DFT results

Q: What does r2SCAN give for SrHfV2O8 (P-3m1)?
A: The volume of the conventional unit cell (Z = 1) is 186.7 Å³.

Task: estimate the PBE result for orthorhombic La1 Na1 O6 Zr2 (Imm2).
Answer: conventional cell volume 275.3 Å³ and number of atoms in the cell 20

Task: estimate the r²SCANh result for tetragonal P3 Rb1 Zn4 (P4/mmm).
Answer: unit cell volume (8 atoms) 165.2 Å³

Task: estimate the r2SCAN result for triclinic Bi1 Br3 Cl3 Li2 Rb1 (P1).
Answer: unit cell volume (Z = 1) 323.3 Å³ and volume per atom 32.33 Å³

Task: estimate the HISS result for monoclinic Al1 Cd1 O1 Sb1 (Cm).
Answer: unit cell volume (8 atoms) 178.6 Å³

Task: estimate the PBEsol result for Mn4Co8PbSb3 (Pm-3m).
Answer: conventional cell volume 210.6 Å³ and number of formula units Z 1

Task: estimate the AM05 result for orthorhombic O4 Rh1 Sc1 Zn1 (Imma).
Answer: unit cell volume (28 atoms) 316.0 Å³

Q: What does r2SCAN give for orthorhombic La4 Ni1 Ru2 (Fdd2)?
A: The cell volume V is 1432 Å³ and the number of atoms in the cell is 56.

Task: estimate the RPBE result for Mg3B5C (Amm2).
Answer: cell volume (Z = 2) 170.9 Å³

Q: What does PBEsol give for tetragonal Ag2 Hg1 O4 (I4_1/a)?
A: The unit cell volume is 354.9 Å³ and the number of formula units Z is 4.

Task: estimate the MACE-MPA-0 (machine-learned potential) result for rhombohedral As1 Li2 Na1 (R3m).
Answer: unit-cell volume (hexagonal axes) 260.0 Å³ and number of formula units Z 3

Task: estimate the r²SCAN+rVV10 result for rhombohedral Ge1 O3 Pb1 (R-3).
Answer: unit-cell volume (hexagonal axes) 450.3 Å³, number of formula units Z 6 and volume per atom 15.01 Å³

Task: estimate the HSE06 result for orthorhombic Ag1 Ba1 La1 S3 (Cmcm).
Answer: unit-cell volume 632.9 Å³ and number of formula units Z 4

Task: estimate the PBEsol result for HfZr3Ag2 (P4mm).
Answer: conventional cell volume 122.5 Å³ and number of formula units Z 1

Q: What does PBEsol give for monoclinic In1 P1 Rb1 (C2/m)?
A: The unit cell volume (12 atoms) is 337.8 Å³.

Task: estimate the optB88-vdW result for hexagonal La1 Pt5 (P6/mmm).
Answer: unit cell volume 114.6 Å³ and number of atoms in the cell 6

Q: What does PET-OMat-S (machine-learned potential) give for rhombohedral Ag3 S3 Se1 Ta1 (R3m)?
A: The volume of the unit cell (hexagonal axes) is 697.2 Å³, the number of atoms in the cell is 24 and the volume per atom is 29.05 Å³.

Q: What does PBEsol give for orthorhombic Ge2 Si4 Ta3 (C222)?
A: The unit cell volume is 266.1 Å³, the number of formula units Z is 2 and the volume per atom is 14.78 Å³.

Q: What does PET-OMat-S (machine-learned potential) give for CuAu-ordered GaAlAs2?
A: The unit cell volume is 94.71 Å³ and the number of formula units Z is 1.

Task: estimate the r2SCAN result for ZrMnIr2 (P4/mmm).
Answer: volume of the conventional unit cell (Z = 1) 63.24 Å³ and volume per atom 15.81 Å³

Task: estimate the LDA result for orthorhombic Ga1 In1 O3 (Pna2_1).
Answer: conventional cell volume 206.0 Å³ and number of formula units Z 4

Task: estimate the r2SCAN result for Ga2SiSe (I-42d).
Answer: conventional cell volume (Z = 4) 370.4 Å³

Task: estimate the SevenNet-l3i5 (machine-learned potential) result for Ta2RuCo2Ni3 (Amm2).
Answer: conventional cell volume (16 atoms) 204.5 Å³

Task: estimate the PET-OMat-S (machine-learned potential) result for tetragonal Ba1 O9 Sr2 Ti3 (P4/mmm).
Answer: unit cell volume (15 atoms) 188.2 Å³

Q: What does PBEsol give for fcc Rh?
A: The cell volume is 53.97 Å³ and the number of atoms in the cell is 4.

Task: estimate the r2SCAN result for rhombohedral B2 In2 N5 Sc1 (R3m).
Answer: conventional cell volume (hexagonal axes, 30 atoms) 343.5 Å³

Task: estimate the LDA result for MoSiC2 (P3m1).
Answer: unit cell volume (Z = 2) 89.65 Å³

Task: estimate the SevenNet-l3i5 (machine-learned potential) result for bcc Rb.
Answer: unit-cell volume (2 atoms) 193.3 Å³

Task: estimate the r2SCAN result for orthorhombic Ca1 Rh1 Zn1 (Pnma).
Answer: cell volume (Z = 4) 228.6 Å³ and volume per atom 19.05 Å³

Task: estimate the LDA result for TaNb6Pd (I4/mmm).
Answer: cell volume 269.6 Å³ and number of formula units Z 2

Task: estimate the HSE06+D3(BJ) result for triclinic C17H10N5O8Se4 (P-1) (remark: doubtful: the cell isn't fully relaxed).
Answer: unit cell volume 1064 Å³ and number of atoms in the cell 88

Task: estimate the r2SCAN result for tetragonal Gd10 S19 (P4_2/n).
Answer: unit cell volume 1218 Å³, number of atoms in the cell 58 and volume per atom 21.00 Å³